DFT results

## Na2NpTiO6 (P4mm)
r²SCAN results
conventional cell volume: 131.7 Å³
number of formula units Z: 1

## Li₃K₄As₇Te₇O₄₂ (No. 149)
r²SCAN+rVV10 results
volume of the unit cell (63 atoms): 812.1 Å³

## GaAlY₆CN (No. 216)
HSE06 results
unit-cell volume (40 atoms): 887.6 Å³

## SiGeC₂ (No. 115)
r²SCAN results
unit cell volume: 44.69 Å³
number of atoms in the cell: 4

## Bi₆SeO₁₂ (No. 148)
r²SCAN+rVV10 results
cell volume (hexagonal axes): 846.4 Å³
number of formula units Z: 3

## Pt₂FeN (No. 129)
r²SCAN results
cell volume V (Z = 2): 100.4 Å³

## Hg3ZnSeTe3 (R3m)
PET-OMAD-S (machine-learned potential) results
unit cell volume (hexagonal axes): 755.4 Å³
number of formula units Z: 3
volume per atom: 31.48 Å³

## Cd₃SeTe₂ (No. 164)
PET-OMat-S (machine-learned potential) results
cell volume (6 atoms): 162.6 Å³

## Sn₂NiFeV₂ (No. 122)
MACE-MPA-0 (machine-learned potential) results
unit cell volume: 401.8 Å³
number of formula units Z: 4

## AgCuSb (No. 129)
PET-OMat-S (machine-learned potential) results
unit cell volume: 113.0 Å³
number of atoms in the cell: 6

## WTi (No. 129)
r²SCAN results
unit cell volume: 65.29 Å³
number of atoms in the cell: 4

## TiFe₁₁Ni₁₂O₃₂ (No. 166)
r²SCAN+U results
cell volume (hexagonal axes, 168 atoms): 1727 Å³
volume per atom: 10.28 Å³

## Zn₃CuMg (No. 164)
r²SCAN results
unit cell volume: 1178 Å³
number of atoms in the cell: 80

## Ba3Mg4Au4 (Immm)
SevenNet-0 (machine-learned potential) results
cell volume (22 atoms): 617.7 Å³

## Ti3GeO8 (C2/m)
rigid-ion Morse (force field) results
unit cell volume (24 atoms): 244.6 Å³

## Pd₂PtTi (No. 123)
HISS results
conventional cell volume (4 atoms): 58.54 Å³